Computed values

r2SCAN gives orthorhombic CsB3O5 (P212121) an average vibrational frequency of the cesium atoms of 57 cm-1, an average vibrational frequency of the boron atoms of 905 cm-1 and an average vibrational frequency of the oxygen atoms of 571 cm-1.
r2SCAN+rVV10 predicts that cubic ZnCr2Te4 (Fd-3m) has an average vibrational frequency of the zinc atoms of 135 cm-1, an average vibrational frequency of the chromium atoms of 211 cm-1 and an average vibrational frequency of the tellurium atoms of 117 cm-1.
r2SCAN+U predicts that orthorhombic Ni2PdO4 (Cmmm) has an average vibrational frequency of the nickel atoms of 212 cm-1, an average vibrational frequency of the palladium atoms of 285 cm-1 and an average vibrational frequency of the oxygen atoms of 460 cm-1.
r2SCAN+rVV10 predicts that rhombohedral CuGaTe2 (R3m) has a mean phonon frequency of 128 cm-1, an equivalent Debye temperature for the first phonon frequency moment of 246 K, a widest phononic band gap of 29 cm-1, a vibrational energy at 0 K of 23.9 meV/atom and a specific heat at constant volume at 298 K of 0.247 J g⁻¹ K⁻¹. When CuGaTe2 (chalcopyrite, I-42d) is measured, the Debye temperature is 183 K.
r2SCAN gives hexagonal K3Ta3O6(BO3)2 (P-62m) an average vibrational frequency of the potassium atoms of 129 cm-1, an average vibrational frequency of the tantalum atoms of 184 cm-1, an average vibrational frequency of the boron atoms of 904 cm-1 and an average vibrational frequency of the oxygen atoms of 452 cm-1.
r2SCAN gives BeGeAsP (I212121) an average vibrational frequency of the beryllium atoms of 498 cm-1, an average vibrational frequency of the germanium atoms of 202 cm-1, an average vibrational frequency of the arsenic atoms of 189 cm-1 and an average vibrational frequency of the phosphorus atoms of 309 cm-1.
r2SCAN predicts that orthorhombic LiAsF6·H2O (Imma) has an average vibrational frequency of the lithium atoms of 321 cm-1, an average vibrational frequency of the hydrogen atoms of 1700 cm-1, an average vibrational frequency of the arsenic atoms of 352 cm-1, an average vibrational frequency of the oxygen atoms of 383 cm-1 and an average vibrational frequency of the fluorine atoms of 351 cm-1.
r2SCAN+rVV10 predicts that zinc-blende ZnPo has an average vibrational frequency of the zinc atoms of 133 cm-1 and an average vibrational frequency of the polonium atoms of 82 cm-1.
r2SCAN+rVV10 predicts that cubic ordered InSb0.25As0.75 (P-43m) has an average vibrational frequency of the indium atoms of 118 cm-1, an average vibrational frequency of the antimony atoms of 131 cm-1 and an average vibrational frequency of the arsenic atoms of 167 cm-1.
r2SCAN predicts that hexagonal TiCrAs (P-62m) has an average vibrational frequency of the titanium atoms of 205 cm-1, an average vibrational frequency of the chromium atoms of 218 cm-1 and an average vibrational frequency of the arsenic atoms of 200 cm-1.
r2SCAN predicts that ZnRuTeO6 (P42nm) has an average vibrational frequency of the zinc atoms of 189 cm-1, an average vibrational frequency of the ruthenium atoms of 264 cm-1, an average vibrational frequency of the tellurium atoms of 241 cm-1 and an average vibrational frequency of the oxygen atoms of 461 cm-1.
r2SCAN gives tetragonal In2WO6 (P42/mnm) an average vibrational frequency of the indium atoms of 171 cm-1, an average vibrational frequency of the tungsten atoms of 185 cm-1 and an average vibrational frequency of the oxygen atoms of 442 cm-1.
r2SCAN+U gives monoclinic V2(SO4)3 (C2/c) an average vibrational frequency of the vanadium atoms of 285 cm-1, an average vibrational frequency of the sulfur atoms of 684 cm-1 and an average vibrational frequency of the oxygen atoms of 520 cm-1.
r2SCAN gives monoclinic BaPt(SO4)2 (C2/m) an average vibrational frequency of the barium atoms of 89 cm-1, an average vibrational frequency of the platinum atoms of 142 cm-1, an average vibrational frequency of the sulfur atoms of 675 cm-1 and an average vibrational frequency of the oxygen atoms of 514 cm-1.
r2SCAN predicts that tetragonal AgNi2VS4 (P-42m) has an average vibrational frequency of the silver atoms of 79 cm-1, an average vibrational frequency of the nickel atoms of 164 cm-1, an average vibrational frequency of the vanadium atoms of 293 cm-1 and an average vibrational frequency of the sulfur atoms of 270 cm-1.
r2SCAN gives Zn3TeS2 (Cc) an average vibrational frequency of the zinc atoms of 144 cm-1, an average vibrational frequency of the tellurium atoms of 125 cm-1 and an average vibrational frequency of the sulfur atoms of 263 cm-1.
r2SCAN+rVV10 gives stannite Cu2CdSiTe4 (I-42m) an average vibrational frequency of the copper atoms of 126 cm-1, an average vibrational frequency of the cadmium atoms of 95 cm-1, an average vibrational frequency of the silicon atoms of 311 cm-1 and an average vibrational frequency of the tellurium atoms of 117 cm-1.
r2SCAN predicts that NiAs-type TiAs has an average vibrational frequency of the titanium atoms of 212 cm-1 and an average vibrational frequency of the arsenic atoms of 185 cm-1.
r2SCAN gives beta-Y5Mg24 an average vibrational frequency of the yttrium atoms of 108 cm-1 and an average vibrational frequency of the magnesium atoms of 181 cm-1.
r2SCAN predicts that α-PbO2-type TiO2 has an average vibrational frequency of the titanium atoms of 295 cm-1 and an average vibrational frequency of the oxygen atoms of 442 cm-1.
r2SCAN gives AgAlO2 (P63/mmc) an average vibrational frequency of the silver atoms of 139 cm-1, an average vibrational frequency of the aluminum atoms of 416 cm-1 and an average vibrational frequency of the oxygen atoms of 504 cm-1.
r2SCAN gives tetragonal CuGa5S8 (P-42m) an average vibrational frequency of the copper atoms of 117 cm-1, an average vibrational frequency of the gallium atoms of 180 cm-1 and an average vibrational frequency of the sulfur atoms of 269 cm-1.
r2SCAN predicts that orthorhombic PbYCuS3 (Pnma) has an average vibrational frequency of the lead atoms of 48 cm-1, an average vibrational frequency of the yttrium atoms of 145 cm-1, an average vibrational frequency of the copper atoms of 115 cm-1 and an average vibrational frequency of the sulfur atoms of 221 cm-1.
r2SCAN+rVV10 gives monoclinic TiC2N6H12F6 (C2/m) an average vibrational frequency of the titanium atoms of 355 cm-1, an average vibrational frequency of the carbon atoms of 1011 cm-1, an average vibrational frequency of the nitrogen atoms of 658 cm-1, an average vibrational frequency of the hydrogen atoms of 1720 cm-1 and an average vibrational frequency of the fluorine atoms of 278 cm-1.
r2SCAN predicts that cubic LaIr2 (Fd-3m) has an average vibrational frequency of the lanthanum atoms of 106 cm-1 and an average vibrational frequency of the iridium atoms of 107 cm-1.
r2SCAN gives Li2ZrF6 (P-31m) an average vibrational frequency of the lithium atoms of 352 cm-1, an average vibrational frequency of the zirconium atoms of 231 cm-1 and an average vibrational frequency of the fluorine atoms of 291 cm-1.
r2SCAN gives orthorhombic Nb2O5 (P212121) an average vibrational frequency of the niobium atoms of 251 cm-1 and an average vibrational frequency of the oxygen atoms of 436 cm-1.
r2SCAN gives monoclinic Li3BN2 an average vibrational frequency of the lithium atoms of 395 cm-1, an average vibrational frequency of the boron atoms of 793 cm-1 and an average vibrational frequency of the nitrogen atoms of 519 cm-1.
r2SCAN predicts that tetragonal RbLaSi(CN2)4 (I-4) has an average vibrational frequency of the rubidium atoms of 44 cm-1, an average vibrational frequency of the lanthanum atoms of 130 cm-1, an average vibrational frequency of the silicon atoms of 534 cm-1, an average vibrational frequency of the carbon atoms of 859 cm-1 and an average vibrational frequency of the nitrogen atoms of 583 cm-1.
r2SCAN gives L12 TiPt3 (Pm-3m) an average vibrational frequency of the titanium atoms of 197 cm-1 and an average vibrational frequency of the platinum atoms of 120 cm-1.
r2SCAN+rVV10 predicts that orthorhombic EuAl2Se4 (Cccm) has an average vibrational frequency of the europium atoms of 74 cm-1, an average vibrational frequency of the aluminum atoms of 314 cm-1 and an average vibrational frequency of the selenium atoms of 144 cm-1.
r2SCAN predicts that Ta2Pd3S8 (Pbam) has an average vibrational frequency of the palladium atoms of 165 cm-1, an average vibrational frequency of the tantalum atoms of 146 cm-1 and an average vibrational frequency of the sulfur atoms of 287 cm-1.